Computed values

With PBEsol, we obtain for LaO2 [Immm] a mean atomic volume of 16.1 Å³/atom.
Calculations on InAs1−xSbx (x = 0.5625)/In0.875Ga0.125As0.875Sb0.125, strained to GaSb (001) with HSE06 + spin-orbit coupling (remark: a layer has next to no gap) yield a conduction-band edge of In0.875Ga0.125As0.875Sb0.125 above that of InAs0.4375Sb0.5625 of -0.273 eV, a valence-band edge of InAs0.4375Sb0.5625 above that of In0.875Ga0.125As0.875Sb0.125 of 0.399 eV, a calculated energy gap of InAs0.4375Sb0.5625 of 0.017 eV and a calculated energy gap of In0.875Ga0.125As0.875Sb0.125 of 0.143 eV.
With r2SCAN, we obtain for Na2Mg3F8 [C2/m, monoclinic] an E_hull of 40 meV per atom, an atomisation energy per atom of 4.65 eV per atom and a theoretical density of 2.79 g/cm³.
Calculations on a neutral missing potassium atom (site 2 of 2) in K2CdPbO4 [P2/m, monoclinic] (32-atom cell, chemical potentials of the pure elements) with MACE-MPA-0 (machine-learned potential) yield an E_form of 2.32 eV.
With r2SCAN, we obtain for the (101) surface of Cu2MgGeSe4 [I-42m] (ending in half a plane of Mg over Se) a γ_surf of 0.55 J m-2.
With r2SCAN, we obtain for trivanadium silicide (V3Si) [Fm-3m, cubic] a maximum local magnetic moment of 1.27 μ_B, a magnetic polarization J of 0.00 T and an absolute spin polarisation at the Fermi level of 0.00 %.
Calculations on the (110) surface plane of Sc3Ni2Ga [P4/mmm, tetragonal] (11.2 Å thick film) with HSE06 yield a DOS near E_F (about ±0.2 eV) of 0.524 states/eV per atom.
With PBEsol+D3(BJ), we obtain for SbSe2 [R-3m, rhombohedral] (remark: doubtful: it includes the strain energy of another functional's geometry) an enthalpy of formation of -0.13 eV per atom.